Computed values

r²SCAN+U gives Ni2SiO4 (space group Pnma) an electrons per atom (filled shells, Ni 3d) of 8.2, a band centre from the valence band top (filled shells, Ni 3d) of -2.56 eV, an electrons per atom (filled shells, Si 3p) of 0.9, a band centre from the valence band top (filled shells, Si 3p) of -5.07 eV, an electrons per atom (filled shells, O 2p) of 5.2 and a band centre from the valence band top (filled shells, O 2p) of -3.52 eV.

DFT-r2SCAN predicts that sodium neptunium sulfide (Na3NpS4) (space group P2/c) has an electrons per atom (filled shells, Np 6d) of 2.6, an electrons per atom (filled shells, Np 5f) of 3.9, a band centre from the valence band top (filled shells, Np 5f) of -1.17 eV, an electrons per atom (filled shells, S 3p) of 4.7 and a band centre from the valence band top (filled shells, S 3p) of -1.88 eV.

r²SCAN+U gives nickel aluminum oxide (NiAl2O4) (space group Cm) an electrons per atom (filled shells, Ni 3d) of 8.2, a band centre from the valence band top (filled shells, Ni 3d) of -2.95 eV, an electrons per atom (filled shells, Al 3p) of 0.7, a band centre from the valence band top (filled shells, Al 3p) of -5.39 eV, an electrons per atom (filled shells, O 2p) of 5.2 and a band centre from the valence band top (filled shells, O 2p) of -4.18 eV.

DFT-r2SCAN gives orthorhombic Ba2GdCu3O7 an electrons per atom (filled shells, Cu 3d) of 9.2, a band centre from the Fermi level (filled shells, Cu 3d) of -2.76 eV, an electrons per atom (filled shells, O 2p) of 5.1 and a band centre from the Fermi level (filled shells, O 2p) of -2.65 eV.

r²SCAN+rVV10 gives C14H12F2MnO6 (space group P21/c) an electrons per atom (filled shells, Mn 3d) of 5.2, a band centre from the valence band top (filled shells, Mn 3d) of -1.58 eV, an electrons per atom (filled shells, H 1s) of 0.6, a band centre from the valence band top (filled shells, H 1s) of -7.29 eV, an electrons per atom (filled shells, C 2p) of 2.5 and a band centre from the valence band top (filled shells, C 2p) of -5.82 eV.

r²SCAN+rVV10 predicts that cesium neptunium telluride (Cs2NpTe3) (space group Cmcm) has an electrons per atom (filled shells, Cs 5p) of 6.0, a band centre from the valence band top (filled shells, Cs 5p) of -8.71 eV, an electrons per atom (filled shells, Np 6d) of 2.2, an electrons per atom (filled shells, Np 5f) of 4.1, a band centre from the valence band top (filled shells, Np 5f) of -0.58 eV and an electrons per atom (filled shells, Te 5s) of 1.8.

r²SCAN+rVV10 predicts that C7H4Ag3O5P (space group P2_1/c) has an electrons per atom (filled shells, Ag 4d) of 9.9, a band centre from the valence band top (filled shells, Ag 4d) of -2.05 eV, an electrons per atom (filled shells, H 1s) of 0.7, a band centre from the valence band top (filled shells, H 1s) of -5.89 eV, an electrons per atom (filled shells, C 2p) of 2.7 and a band centre from the valence band top (filled shells, C 2p) of -4.95 eV.

DFT-r2SCAN gives SrPdPtGa2 intermetallic (space group P4/nmm) an electrons per atom (filled shells, Pd 4d) of 9.4, a band centre from the Fermi level (filled shells, Pd 4d) of -3.35 eV, an electrons per atom (filled shells, Pt 5d) of 9.1, a band centre from the Fermi level (filled shells, Pt 5d) of -3.53 eV, an electrons per atom (filled shells, Ga 4s) of 1.3 and a band centre from the Fermi level (filled shells, Ga 4s) of -6.57 eV.

r²SCAN+rVV10 predicts that rubidium manganese uranium selenide (RbMnUSe3) (space group Cmcm) has an electrons per atom (filled shells, Rb 4p) of 6.0, a band centre from the Fermi level (filled shells, Rb 4p) of -12.08 eV, an electrons per atom (filled shells, Mn 3d) of 5.4, a band centre from the Fermi level (filled shells, Mn 3d) of -3.65 eV, an electrons per atom (filled shells, U 6d) of 2.3 and an electrons per atom (filled shells, U 5f) of 3.1.

DFT-r2SCAN gives Mg2AgIn intermetallic (space group P4/mmm) an electrons per atom (filled shells, Ag 4d) of 9.9, a band centre from the Fermi level (filled shells, Ag 4d) of -5.61 eV, an electrons per atom (filled shells, In 5s) of 1.5, a band centre from the Fermi level (filled shells, In 5s) of -5.48 eV, an electrons per atom (filled shells, In 5p) of 2.9 and a band centre from the Fermi level (filled shells, In 5p) of -3.02 eV.

DFT-r2SCAN gives Ca8PdAu2 intermetallic (space group C2/m) an electrons per atom (filled shells, Pd 4d) of 9.7, a band centre from the Fermi level (filled shells, Pd 4d) of -3.37 eV, an electrons per atom (filled shells, Au 5d) of 9.9 and a band centre from the Fermi level (filled shells, Au 5d) of -4.95 eV.

r²SCAN+rVV10 predicts that barium zirconium selenide (Ba3Zr2Se7) (space group I4/mmm) has an electrons per atom (filled shells, Ba 5p) of 6.0, a band centre from the valence band top (filled shells, Ba 5p) of -13.12 eV, an electrons per atom (filled shells, Zr 4d) of 2.8, an electrons per atom (filled shells, Se 4p) of 5.0 and a band centre from the valence band top (filled shells, Se 4p) of -2.19 eV.

r²SCAN+U predicts that SrCa7Mn5Ti3O22 (space group P1) has an electrons per atom (filled shells, Mn 3d) of 4.9, a band centre from the valence band top (filled shells, Mn 3d) of -3.87 eV, an electrons per atom (filled shells, Ti 3d) of 2.0, a band centre from the valence band top (filled shells, Ti 3d) of -3.94 eV, an electrons per atom (filled shells, O 2p) of 5.1 and a band centre from the valence band top (filled shells, O 2p) of -2.98 eV.

r²SCAN+U+rVV10 predicts that potassium lithium nickel bromide (K2LiNiBr6) (space group R-3m) has an electrons per atom (filled shells, K 3p) of 6.0, a band centre from the Fermi level (filled shells, K 3p) of -12.41 eV, an electrons per atom (filled shells, Ni 3d) of 8.3, a band centre from the Fermi level (filled shells, Ni 3d) of -3.51 eV, an electrons per atom (filled shells, Br 4p) of 5.5 and a band centre from the Fermi level (filled shells, Br 4p) of -1.62 eV.

DFT-r2SCAN gives BaCaGaGeN (space group P2_1/m) an electrons per atom (filled shells, Ba 5p) of 5.9, a band centre from the Fermi level (filled shells, Ba 5p) of -13.51 eV, an electrons per atom (filled shells, Ga 4s) of 1.1, a band centre from the Fermi level (filled shells, Ga 4s) of -7.16 eV, an electrons per atom (filled shells, Ga 4p) of 1.8 and a band centre from the Fermi level (filled shells, Ga 4p) of -3.63 eV.

DFT-r2SCAN gives CuPuZrS4 (space group Imma) an electrons per atom (filled shells, Cu 3d) of 9.7, a band centre from the Fermi level (filled shells, Cu 3d) of -1.96 eV, an electrons per atom (filled shells, Pu 6d) of 2.1, an electrons per atom (filled shells, Pu 5f) of 5.3, a band centre from the Fermi level (filled shells, Pu 5f) of -0.92 eV and an electrons per atom (filled shells, Zr 4d) of 2.6.

DFT-r2SCAN predicts that CsHgAsO4 (space group P-1) has an electrons per atom (filled shells, Cs 5p) of 6.0, a band centre from the valence band top (filled shells, Cs 5p) of -6.54 eV, an electrons per atom (filled shells, Hg 5d) of 9.8, a band centre from the valence band top (filled shells, Hg 5d) of -5.09 eV, an electrons per atom (filled shells, As 4s) of 0.5 and a band centre from the valence band top (filled shells, As 4s) of -8.20 eV.

r²SCAN+rVV10 predicts that TlAgTeO3 (space group Iba2) has an electrons per atom (filled shells, Te 5s) of 1.3, a band centre from the valence band top (filled shells, Te 5s) of -8.67 eV, an electrons per atom (filled shells, Te 5p) of 2.0, a band centre from the valence band top (filled shells, Te 5p) of -4.37 eV, an electrons per atom (filled shells, O 2p) of 5.0 and a band centre from the valence band top (filled shells, O 2p) of -2.97 eV.

DFT-r2SCAN gives YFeGa5 intermetallic (space group P4/mmm) an electrons per atom (filled shells, Ga 4p) of 2.0 and a band centre from the Fermi level (filled shells, Ga 4p) of -3.54 eV.

DFT-r2SCAN gives ScCu2In (space group P63/mmc) an electrons per atom (filled shells, In 5p) of 3.0 and a band centre from the Fermi level (filled shells, In 5p) of -3.05 eV.

r²SCAN+rVV10 predicts that C10H20N4O4S (space group P-1) has an electrons per atom (filled shells, N 2p) of 3.8, a band centre from the valence band top (filled shells, N 2p) of -5.61 eV, an electrons per atom (filled shells, S 3p) of 4.4 and a band centre from the valence band top (filled shells, S 3p) of -1.16 eV.

DFT-r2SCAN gives lutetium cobalt germanide (LuCo2Ge2) (space group I4/mmm) an electrons per atom (filled shells, Ge 4s) of 1.3, a band centre from the Fermi level (filled shells, Ge 4s) of -9.75 eV, an electrons per atom (filled shells, Ge 4p) of 3.1 and a band centre from the Fermi level (filled shells, Ge 4p) of -3.97 eV.

DFT-r2SCAN predicts that Ca2Ni4Ge3P (space group P-4m2) has an electrons per atom (filled shells, Ni 3d) of 8.9, a band centre from the Fermi level (filled shells, Ni 3d) of -2.20 eV, an electrons per atom (filled shells, Ge 4s) of 1.6, a band centre from the Fermi level (filled shells, Ge 4s) of -9.05 eV, an electrons per atom (filled shells, Ge 4p) of 3.3 and a band centre from the Fermi level (filled shells, Ge 4p) of -3.33 eV.

DFT-r2SCAN gives Ti3Cu4Ga2 intermetallic (space group C2/m) an electrons per atom (filled shells, Ti 3d) of 2.9, a band centre from the Fermi level (filled shells, Ti 3d) of -1.79 eV, an electrons per atom (filled shells, Cu 3d) of 9.7, a band centre from the Fermi level (filled shells, Cu 3d) of -3.52 eV, an electrons per atom (filled shells, Ga 4s) of 1.3 and a band centre from the Fermi level (filled shells, Ga 4s) of -7.06 eV.